Compound; Space group; Functional; Result
Ca3GaAlGe2; Imm2, #44; r2SCAN meta-GGA; "average Bader volume of Ca 15.4 Å^3; average Bader volume of Ga 28.6 Å^3; average Bader volume of Al 16.6 Å^3; average Bader volume of Ge 39.5 Å^3"
NaBaFeH6; F-43m, #216; r2SCAN meta-GGA; "average Bader volume of Na 10.3 Å^3; average Bader volume of Ba 25.8 Å^3; average Bader volume of Fe 11.3 Å^3; average Bader volume of H 10.7 Å^3"
Pd14GaGe; Amm2, #38; r2SCAN meta-GGA; "average Bader volume of Pd 15.3 Å^3; average Bader volume of Ga 11.2 Å^3; average Bader volume of Ge 12.7 Å^3"
Ba2Ti6O11N2; Cm, #8; r2SCAN meta-GGA; "average Bader volume of Ba 23.7 Å^3; average Bader volume of Ti 7.1 Å^3; average Bader volume of O 13.8 Å^3; average Bader volume of N 13.5 Å^3"
Cu4AuZn3; Pmma, #51; r2SCAN meta-GGA; "average Bader volume of Cu 12.2 Å^3; average Bader volume of Au 18.9 Å^3; average Bader volume of Zn 12.2 Å^3"
Hf2NiPd3; P4mm; r2SCAN meta-GGA; "average Bader volume of Hf 12.9 Å^3; average Bader volume of Ni 14.8 Å^3; average Bader volume of Pd 18.7 Å^3"
Ag2SnF6; P21/c, #14; r2SCAN meta-GGA; "average Bader volume of Ag 20.3 Å^3; average Bader volume of Sn 9.2 Å^3; average Bader volume of F 15.1 Å^3"
HoCuPb; P63/mmc; r2SCAN meta-GGA; "average Bader volume of Ho 17.7 Å^3; average Bader volume of Cu 17.9 Å^3; average Bader volume of Pb 30.7 Å^3"
Cs2CeCl8; C2/m, #12; r2SCAN+rVV10; "average Bader volume of Cs 39.4 Å^3; average Bader volume of Ce 17.4 Å^3; average Bader volume of Cl 33.2 Å^3"
Mg6ZnBi; Amm2, #38; r2SCAN meta-GGA; "average Bader volume of Mg 11.1 Å^3; average Bader volume of Zn 40.5 Å^3; average Bader volume of Bi 49.8 Å^3"
CoSbSe3; Pnma, #62; r2SCAN+rVV10; "average Bader volume of Co 10.6 Å^3; average Bader volume of Sb 22.8 Å^3; average Bader volume of Se 24.4 Å^3"
Hg2CdZnS4; I-42m, #121; r2SCAN meta-GGA; "average Bader volume of Hg 25.0 Å^3; average Bader volume of Cd 20.6 Å^3; average Bader volume of Zn 13.5 Å^3; average Bader volume of S 27.1 Å^3"
IrVI6; P-31m, #162; r2SCAN+U+rVV10; "average Bader volume of Ir 18.1 Å^3; average Bader volume of V 11.2 Å^3; average Bader volume of I 41.1 Å^3"
Ag7TeSe3; Cm, #8; r2SCAN meta-GGA; "average Bader volume of Ag 21.0 Å^3; average Bader volume of Te 32.0 Å^3; average Bader volume of Se 26.1 Å^3"
Ti2IrPd; P4/mmm, #123; r2SCAN meta-GGA; "average Bader volume of Ti 9.8 Å^3; average Bader volume of Ir 22.1 Å^3; average Bader volume of Pd 18.7 Å^3"
BaAg2Bi2; P21/m, #11; r2SCAN+rVV10; "average Bader volume of Ba 29.0 Å^3; average Bader volume of Ag 23.8 Å^3; average Bader volume of Bi 33.5 Å^3"